DFT results

| Crystal | Space group | Functional | Average Bader volume of Ca [Å3] | Average Bader volume of Pb [Å3] | Average Bader volume of Mn [Å3] | Average Bader volume of Se [Å3] |
|---|---|---|---|---|---|---|
| CaPbMnSe3 | Cmcm, orthorhombic | r2SCAN+rVV10 | 13.6 | 25.9 | 13.9 | 34.1 |